DFT results

Crystal	Symmetry	Method	Calculated band gap [eV]
Sr<sub>2</sub>Pd<sub>5</sub>Cu<sub>5</sub>	Pmmm, orthorhombic	r2SCAN	0.00